Computed values

Ga6Mn2Hf3 (No. 59) | r2SCAN | Fermi-level density of states 0.49 per eV per atom
C14 Laves phase Re2Lu | r2SCAN | Fermi-level density of states 0.68 per eV per atom
CuNiO2 (P63/mmc) | r²SCAN+U | Fermi-level density of states 0.39 per eV per atom
Cr7C3 (No. 62) | r2SCAN | Fermi-level density of states 0.66 per eV per atom
Pt3Ti (No. 59) | r2SCAN | Fermi-level density of states 0.38 per eV per atom
Al16Rh3Sc4 (No. 123) | r2SCAN | Fermi-level density of states 0.27 per eV per atom
Ga2CuIr2 (No. 127) | r2SCAN | Fermi-level density of states 0.29 per eV per atom
Au3Ba (No. 166) | r2SCAN | Fermi-level density of states 0.26 per eV per atom
Al2In3Zr3 (No. 189) | r2SCAN | Fermi-level density of states 0.46 per eV per atom
AgMg3Ba2 (No. 166) | r2SCAN | Fermi-level density of states 0.93 per eV per atom
Ga9Rh2Ba3 (No. 71) | r2SCAN | Fermi-level density of states 0.35 per eV per atom
Ga16Ni7Hf6 (No. 225) | r2SCAN | Fermi-level density of states 0.30 per eV per atom